Simulation summary

| formula | symmetry | functional | unit cell volume (Z = 8) [Å³] |
|---|---|---|---|
| Ga₂Y | Fd3̄m | BEEF-vdW | 478.2 |